First-principles data

Co4Pt in I4/m
functional: MEAM (force field)
elastic modulus C$_{44}$: 86.08 GPa
polycrystalline Poisson's ratio ν (Hill average): 0.348
longitudinal sound velocity v$_{l}$ (polycrystalline): 5.032 km s⁻¹
polycrystalline shear wave velocity: 2.432 km s⁻¹
θ$_{D}$ from elastic constants: 353.2 K

BiScTe3 in R3m, sheet, 1 layer
functional: mTASK
remark: doubtful
valence band maximum below the vacuum level: 5.31 eV

HNdO in F$\bar{4}$3m
functional: r2SCAN+rVV10
volume per atom: 14.1 Å³ per atom

AlGa$_{2}$SrZn in I$\bar{4}$m2
functional: DFT-r2SCAN
volume per atom: 20.4 Å³ per atom